Simulation summary

| formula | space group | method | density [g cm⁻³] |
|---|---|---|---|
| C3H3S2I | P-1 | r2SCAN+D4 | 2.41 |